Calculations on Sn$_{3}$Ba$_{4}$TeS$_{12}$ in Pm with PET-OMat-S (machine-learned potential) yield a unit-cell volume (Z = 1) of 545.0 Å³. Calculations on CsHg2VBr8 in P-1 with r²SCAN+rVV10 yield a conventional cell volume of 393.6 Å³ and a number of atoms in the cell of 12.